First-principles data

Compound	Space group	Theory	Result
MoBiF6	R-3	r2SCAN meta-GGA	unit cell volume (hexagonal axes, 24 atoms) 388.8 Å³
GaAlN2	R3m	r2SCAN+rVV10+SOC	cell volume V (hexagonal axes) 260.4 Å³; number of formula units Z 6
LaGaTeO6	P312	r2SCAN meta-GGA	unit cell volume 120.5 Å³; number of formula units Z 1
SnWSe5	I4mm	DFT (PBEsol)	cell volume V (Z = 2) 627.6 Å³; volume per atom 44.83 Å³
Sr8CuCoFe6O24	Pm-3m	r2SCAN meta-GGA	unit cell volume 446.0 Å³; number of formula units Z 1; volume per atom 11.15 Å³
Nb2C	P-3m1	DFT (PBE)	unit cell volume (3 atoms) 42.44 Å³; volume per atom 14.15 Å³
Ru2Ge	P-62m	DFT (PBEsol)	unit cell volume (Z = 3) 126.7 Å³
Au2ZnGa3	Pn-3m	DFT (PBEsol)	cell volume 220.4 Å³; number of formula units Z 2